Computed values

1. hafnium ruthenium nitride Hf3RuN4 in #65: r²SCAN unit cell volume (16 atoms) 183.6 Å³
2. SrZn12 intermetallic in #139: r²SCAN unit cell volume (Z = 2) 412.6 Å³
3. titanium niobium antimonide TiNbSb in #107: HSE unit cell volume 109.8 Å³, number of formula units Z 2
4. Ta2Nb3C2N3 in Amm2: LAK unit cell volume (20 atoms) 230.6 Å³